Hf6Ni8Be15 (Fm-3m) by r²SCAN => volume of the unit cell 1304 Å³, number of atoms in the cell 116
monoclinic BaAs₂ (P2₁/c) by r2SCAN+rVV10 => volume of the unit cell 537.3 Å³, number of formula units Z 6